Task: estimate the PET-MAD-S 1.6 (machine-learned potential) result for Ag2HPS4 (P1).
Answer: conventional cell volume 161.6 Å³ and number of formula units Z 1